Crystal & Symmetry & Theory & Result \\
\hline
Sc₄AlInN₆ & C2 & PET-OMAD-S (machine-learned potential) & unit-cell volume 262.7 Å³; number of atoms in the cell 24 \\
Mn₂PdNi & P4/mmm & PET-OMat-S (machine-learned potential) & volume of the unit cell 54.61 Å³; number of atoms in the cell 4; volume per atom 13.65 Å³ \\
Y2SbSe & R-3m & PET-OMat-S (machine-learned potential) & unit cell volume (hexagonal axes) 323.5 Å³; number of atoms in the cell 12 \\
Ba2TeF2 & I4/mmm & r2SCAN+rVV10 & unit cell volume (Z = 2) 263.8 Å³ \\